## MnZr2Se4 in C2/m
DFT-r2SCAN results
bulk modulus: 63 GPa